## monoclinic BaMg9Zn3 [C2/m, no. 12]
DFT-r2SCAN results
lightness (L*): 91
CIE a*: 0.00
b* (CIELAB color): 1
CIELAB chroma C*: 1